Calculated properties

- MgAs2O6 in P-31m: HSE06 total spin moment 0.00 μB/formula unit
- CsAs4O6I in P6/mmm: r2SCAN+rVV10 total spin moment 0.00 μB/formula unit
- Nb3Ni4Ge4 in Immm: r2SCAN total spin moment 1.42 μB/formula unit
- Mn3Ga2Al2 in C2/m: r2SCAN total spin moment 0.00 μB/formula unit
- Ta2RuRhSb2 in I-42d: PBE total spin moment 0.00 μB/formula unit
- BeNH in P4/nmm: r2SCAN+rVV10 total spin moment 0.00 μB/formula unit
- BiHgO3 in R-3c: r2SCAN total spin moment 0.00 μB/formula unit
- Ti2PtAl3 in P6_3/mmc: BLYP (remark: another spin order may be lower) total spin moment 0.63 μB/formula unit
- Y2O2Te in I4/mmm: r2SCAN+rVV10 total spin moment 0.00 μB/formula unit
- MgIrF6 in P312: r2SCAN total spin moment 0.00 μB/formula unit
- Rb2NiBr5 in P4/mmm: r2SCAN+rVV10 total spin moment 0.00 μB/formula unit
- GeSiH2 in P-3m1: HSE06 total spin moment 0.00 μB/formula unit
- Sc8Mn3SnN2 in Amm2: HSE06 (remark: another spin order may be lower) total spin moment 8.64 μB/formula unit
- Tl4Hf3O12 in P-1: r2SCAN total spin moment 0.00 μB/formula unit
- Cs2TlTaSe4 in I-42m: r2SCAN+rVV10 total spin moment 0.00 μB/formula unit
- Sc2GaSi2 in P4/mbm: r2SCAN total spin moment 0.00 μB/formula unit